Computed values

According to PET-MAD-S 1.6 (machine-learned potential), LiRuIn2 in Fm-3m has a volume of the conventional unit cell of 270.4 Å³ and a number of formula units Z of 4.

According to DFT-r2SCAN, Au3In2Sb in Cmcm has a volume of the conventional unit cell of 546.2 Å³ and a number of atoms in the cell of 24.

According to DFT-PBEsol, Nb2TiTa5 in Imm2 has a unit-cell volume of 279.3 Å³, a number of atoms in the cell of 16 and a volume per atom of 17.46 Å³.

At the HSE06+D3 level, K13Cu15Te14 in P1 shows a unit cell volume (Z = 1) of 1102 Å³.